Calculated properties

Within r²SCAN+U, Ca2CrO6Sb (space group P2_1/m) (at 600 K) is found to have an upper cut-off frequency enclosing 50% of the integrated spectral thermal conductivity κ(ω) of 84 cm^-1 and an upper cut-off frequency enclosing 90% of the integrated spectral thermal conductivity κ(ω) of 288 cm^-1.
Mg3Se2S (space group Immm) (at 300 K) was studied in r2SCAN, where its upper cut-off frequency enclosing 50% of the integrated spectral thermal conductivity κ(ω) equals 53 cm^-1 and its upper cut-off frequency enclosing 90% of the integrated spectral thermal conductivity κ(ω) equals 142 cm^-1.
Within r2SCAN, beta-bismuth trifluoride (at 300 K) is found to have an upper cut-off frequency enclosing 50% of the integrated spectral thermal conductivity κ(ω) of 46 cm^-1 and an upper cut-off frequency enclosing 90% of the integrated spectral thermal conductivity κ(ω) of 199 cm^-1.
X2 phase yttrium orthosilicate (at 600 K) was studied in r2SCAN, where its upper cut-off frequency enclosing 50% of the integrated spectral thermal conductivity κ(ω) equals 59 cm^-1 and its upper cut-off frequency enclosing 90% of the integrated spectral thermal conductivity κ(ω) equals 226 cm^-1.
Within r2SCAN, CdSeO4·H2O (space group P2_1/c) (at 300 K) is found to have an upper cut-off frequency enclosing 50% of the integrated spectral thermal conductivity κ(ω) of 36 cm^-1 and an upper cut-off frequency enclosing 90% of the integrated spectral thermal conductivity κ(ω) of 88 cm^-1.
Within r2SCAN, CuGeO3 (copper germanate) (space group P2_1/c) (at 600 K) is found to have an upper cut-off frequency enclosing 50% of the integrated spectral thermal conductivity κ(ω) of 81 cm^-1 and an upper cut-off frequency enclosing 90% of the integrated spectral thermal conductivity κ(ω) of 235 cm^-1.
Within r²SCAN+rVV10, orthorhombic germanium monosulfide (at 300 K) is found to have an upper cut-off frequency enclosing 50% of the integrated spectral thermal conductivity κ(ω) of 60 cm^-1 and an upper cut-off frequency enclosing 90% of the integrated spectral thermal conductivity κ(ω) of 125 cm^-1.
Within r2SCAN, X1-gadolinium oxyorthosilicate (at 300 K) is found to have an upper cut-off frequency enclosing 50% of the integrated spectral thermal conductivity κ(ω) of 51 cm^-1 and an upper cut-off frequency enclosing 90% of the integrated spectral thermal conductivity κ(ω) of 288 cm^-1.
BaPt(BO3)2 (space group R-3) (at 600 K) was studied in r2SCAN, where its upper cut-off frequency enclosing 50% of the integrated spectral thermal conductivity κ(ω) equals 56 cm^-1 and its upper cut-off frequency enclosing 90% of the integrated spectral thermal conductivity κ(ω) equals 152 cm^-1.
Bi2GdIO4 (space group P4/mmm) (at 600 K) was studied in r2SCAN, where its upper cut-off frequency enclosing 50% of the integrated spectral thermal conductivity κ(ω) equals 58 cm^-1 and its upper cut-off frequency enclosing 90% of the integrated spectral thermal conductivity κ(ω) equals 291 cm^-1.
Within r²SCAN+rVV10, SrHfTe3 (space group C2/m) (at 600 K) is found to have an upper cut-off frequency enclosing 50% of the integrated spectral thermal conductivity κ(ω) of 27 cm^-1 and an upper cut-off frequency enclosing 90% of the integrated spectral thermal conductivity κ(ω) of 84 cm^-1.
NbBr4 (niobium tetrabromide) (space group C2/m) (at 300 K) was studied in r²SCAN+rVV10, where its upper cut-off frequency enclosing 50% of the integrated spectral thermal conductivity κ(ω) equals 37 cm^-1 and its upper cut-off frequency enclosing 90% of the integrated spectral thermal conductivity κ(ω) equals 141 cm^-1.
Al5P3Se3 (space group Pmm2) (at 600 K) was studied in r2SCAN, where its upper cut-off frequency enclosing 50% of the integrated spectral thermal conductivity κ(ω) equals 69 cm^-1 and its upper cut-off frequency enclosing 90% of the integrated spectral thermal conductivity κ(ω) equals 178 cm^-1.
AgBiSe3Sr (space group P2_1/m) (at 300 K) was studied in r²SCAN+rVV10, where its upper cut-off frequency enclosing 50% of the integrated spectral thermal conductivity κ(ω) equals 24 cm^-1 and its upper cut-off frequency enclosing 90% of the integrated spectral thermal conductivity κ(ω) equals 99 cm^-1.
B5H2InO10 (space group C2) (at 300 K) was studied in r2SCAN, where its upper cut-off frequency enclosing 50% of the integrated spectral thermal conductivity κ(ω) equals 99 cm^-1 and its upper cut-off frequency enclosing 90% of the integrated spectral thermal conductivity κ(ω) equals 302 cm^-1.
orthorhombic perovskite GaHoO3 (at 600 K) was studied in r2SCAN, where its upper cut-off frequency enclosing 50% of the integrated spectral thermal conductivity κ(ω) equals 66 cm^-1 and its upper cut-off frequency enclosing 90% of the integrated spectral thermal conductivity κ(ω) equals 272 cm^-1.
Within r²SCAN+rVV10, AsCuIn2Te2 (space group I-4m2) (at 600 K) is found to have an upper cut-off frequency enclosing 50% of the integrated spectral thermal conductivity κ(ω) of 31 cm^-1 and an upper cut-off frequency enclosing 90% of the integrated spectral thermal conductivity κ(ω) of 74 cm^-1.
Within r2SCAN, GeO2 (germanium dioxide) (space group I-4m2) (at 600 K) is found to have an upper cut-off frequency enclosing 50% of the integrated spectral thermal conductivity κ(ω) of 62 cm^-1.
Within r²SCAN+U, NiO9Se3Sr2 (space group P-1) (at 300 K) is found to have an upper cut-off frequency enclosing 50% of the integrated spectral thermal conductivity κ(ω) of 39 cm^-1 and an upper cut-off frequency enclosing 90% of the integrated spectral thermal conductivity κ(ω) of 119 cm^-1.
ordered Cu3Ta0.5Nb0.5Te4 (space group P-4m2) (at 300 K) was studied in r²SCAN+rVV10, where its upper cut-off frequency enclosing 50% of the integrated spectral thermal conductivity κ(ω) equals 32 cm^-1 and its upper cut-off frequency enclosing 90% of the integrated spectral thermal conductivity κ(ω) equals 58 cm^-1.
Within r²SCAN+rVV10, orthorhombic silicon phosphide (space group Cmc2_1) (at 600 K) is found to have an upper cut-off frequency enclosing 50% of the integrated spectral thermal conductivity κ(ω) of 70 cm^-1 and an upper cut-off frequency enclosing 90% of the integrated spectral thermal conductivity κ(ω) of 185 cm^-1.
GaIn2O6V (space group R3) (at 300 K) was studied in r²SCAN+U, where its upper cut-off frequency enclosing 50% of the integrated spectral thermal conductivity κ(ω) equals 67 cm^-1 and its upper cut-off frequency enclosing 90% of the integrated spectral thermal conductivity κ(ω) equals 150 cm^-1.
Within r2SCAN, B5Ca3La3O15 (space group P6_3mc) (at 600 K) is found to have an upper cut-off frequency enclosing 50% of the integrated spectral thermal conductivity κ(ω) of 50 cm^-1 and an upper cut-off frequency enclosing 90% of the integrated spectral thermal conductivity κ(ω) of 240 cm^-1.
Within r2SCAN, ErFS (space group P4/nmm) (at 300 K) is found to have an upper cut-off frequency enclosing 50% of the integrated spectral thermal conductivity κ(ω) of 67 cm^-1 and an upper cut-off frequency enclosing 90% of the integrated spectral thermal conductivity κ(ω) of 230 cm^-1.